Calculated properties

Y3Si2C2 in #139 was studied in DFT (PBEsol), where its unit-cell volume (Z = 2) equals 243.1 Å³.

FeAsO4 in #113 was studied in r²SCAN+U, where its unit-cell volume (12 atoms) equals 117.2 Å³.